Computed values

r²SCAN+U+rVV10 shifted to the HSE06 gap gives Cs2CuMnBr6 (P4/nmm) a refractive index at 589 nm (across c) of 1.27 and a refractive index at 589 nm (along c) of 1.61.
r²SCAN shifted to the HSE06 gap gives orthorhombic SrPdPt2O6 (Cmmm) a refractive index at 589 nm (along a) of 3.03, a refractive index at 589 nm (along b) of 3.06 and a refractive index at 589 nm (along c) of 3.23.
r²SCAN+rVV10 shifted to the HSE06 gap gives monoclinic C12H15BrN2O2 (P21/m) a refractive index at 589 nm (along b) of 1.63, a refractive index at 589 nm (at 12° from c) of 1.78 and a refractive index at 589 nm (at 21° from a) of 1.94.
r²SCAN shifted to the HSE06 gap predicts that Mg2AsH (P21/m) has a refractive index at 589 nm (perpendicular to the bc plane) of 2.29, a refractive index at 589 nm (along b) of 2.65 and a refractive index at 589 nm (along c) of 2.66.
r²SCAN shifted to the HSE06 gap predicts that orthorhombic LiNd2HO3 (Immm) has a refractive index at 589 nm (along a) of 2.18, a refractive index at 589 nm (along b) of 2.15 and a refractive index at 589 nm (along c) of 2.27.
r²SCAN+rVV10 shifted to the HSE06 gap gives monoclinic C14H10Br2CoN2S2 (P2/c) a refractive index at 589 nm (at 15° from a) of 1.69, a refractive index at 589 nm (at 38° from c) of 1.96 and a refractive index at 589 nm (along b) of 1.97.
r²SCAN+rVV10 shifted to the HSE06 gap predicts that Rb2Au2ZrSe4 (C222) has a refractive index at 589 nm (along a) of 2.86, a refractive index at 589 nm (along b) of 2.82 and a refractive index at 589 nm (along c) of 2.84.
r²SCAN shifted to the HSE06 gap gives tetragonal RuIn3 (P42/mnm) a refractive index at 589 nm (across c) of 5.16 and a refractive index at 589 nm (along c) of 3.94.
r²SCAN shifted to the HSE06 gap predicts that tetragonal Li2MnSiS4 (I-4) has a refractive index at 589 nm (across c) of 2.12 and a refractive index at 589 nm (along c) of 2.15.
r²SCAN+U shifted to the HSE06 gap predicts that Mn2(CO3)3 (P1) has a refractive index at 589 nm (at 61° from c) of 1.78, a refractive index at 589 nm (at 22° from a) of 1.96 and a refractive index at 589 nm (at 37° from c) of 2.19.
r²SCAN shifted to the HSE06 gap gives Tl2SeO4 (Pnma) a refractive index at 589 nm (along a) of 2.04, a refractive index at 589 nm (along b) of 2.03 and a refractive index at 589 nm (along c) of 2.01. As measured, it has a refractive index of 1.949 (orthorhombic, at 589 nm, least principal value) and a refractive index of 1.959 (orthorhombic, at 589 nm, middle principal value).
r²SCAN+rVV10 shifted to the HSE06 gap gives monoclinic LaAlTe2 (Pm) a refractive index at 589 nm (along b) of 3.31, a refractive index at 589 nm (along a) of 4.53 and a refractive index at 589 nm (perpendicular to the ab plane) of 4.71.